DFT results

r²SCAN+rVV10 with HSE06 band edges gives the BaZrO3 (110)/CaZrO3 (001) heterointerface a valence offset (film less substrate) of 0.169 eV and a conduction offset (film less substrate) of -0.784 eV. r2SCAN gives Sc2Rh4Pd2B in I4/mmm a field gradient Vzz (Sc) of -0.54 ×10²¹ V/m², a field gradient's asymmetry (Sc) of 0.00, a quadrupole coupling size (Sc) of 2.90 MHz, a highest NQR line (Sc) of 0.621 MHz, a field gradient Vzz (Rh) of -3.97 ×10²¹ V/m² and a field gradient's asymmetry (Rh) of 0.38. r2SCAN gives YZr3Co6Al2 in R3m, rhombohedral a formation energy of -0.26 eV per atom. r2SCAN gives SrPtZn in P-6m2, hexagonal a volume of 23.6 Å³ per atom. r²SCAN+rVV10 predicts that ZnSnAsP in I2_12_12_1, orthorhombic has a net magnetic moment of 0.00 μB per atom. HSE06 gives KP4N7 in Pmn2_1, orthorhombic a calculated least direct gap of 5.65 eV and a calculated band gap with spin-orbit coupling of 5.65 eV. r²SCAN+rVV10 with HSE06 band edges gives the Sc2S3 (001)/InGaAs2 (100) [zincblende (110)] heterointerface a valence offset (film less substrate) of -1.22 eV and a conduction offset (film less substrate) of 0.15 eV. r2SCAN predicts that ζ-V4C3 has a mean Bader charge (V) of 1.28 e and a mean Bader charge (C) of -1.71 e. r2SCAN predicts that ScMgIr2 in P4/mmm, tetragonal has a field gradient Vzz (Sc) of 0.04 ×10²¹ V/m² and a field gradient Vzz (Mg) of 0.03 ×10²¹ V/m². r2SCAN predicts that Na2BaMg(PO4)2 in P-3, trigonal (at 300 K) has a lattice thermal conductivity of 1.9 W/(m K), an isotopically pure lattice thermal conductivity of 2.0 W/(m K), a lattice thermal conductivity in 100 nm grains of 1.7 W/(m K), a lattice thermal diffusivity of 0.80 mm²/s, an isochoric heat capacity of 2.43 MJ/(m³ K) and a heat capacity weighted anharmonic linewidth percent of frequency of 3.7. r²SCAN+rVV10 with HSE06 band edges predicts that As on In's site in InAlAs2 in R3m has a transition level above valence band (+2/+1) of 0.27 eV, a transition level below conduction band (+2/+1) of 1.11 eV, a transition level above valence band (+1/0) of 0.69 eV and a transition level below conduction band (+1/0) of 0.70 eV. r²SCAN+rVV10 gives CsErSiS4 in P2_12_12_1, orthorhombic a highest mode slope of 7.8 cm-1/GPa, a highest mode Gruneisen parameter of 0.40, a least Gruneisen parameter of modes from 50 cm-1 of 0.2 and a bulk modulus of 29 GPa. r²SCAN with HSE06's shift predicts that a-Sb–Te–Se (47 at.% Sb, 20 at.% Te and 33 at.% Se) (remark: a learned potential made the glass; this method failed a lab check: Tauc gap, between like materials) has a calculated Tauc gap of 0.780 eV. HSE06 predicts that Ca on Zn's site in amorphous InGaZnO4 (mean over sites) (remark: this method failed its lab check; a learned potential made the glass; the carrier often lies away from the defect) has a transition level above valence band (+1/0) of 0.59 eV and a transition level below conduction band (+1/0) of 2.10 eV. r²SCAN+U gives RbFeInF6 in C2, monoclinic a net magnetic moment of 0.44 μB per atom. r2SCAN gives Ba3Pd3Ge in Cmcm, orthorhombic a colour CIELAB (L*) of 72, a colour CIELAB (a*) of 0.00, a colour CIELAB (b*) of 2 and a colour CIELAB (C*) of 2.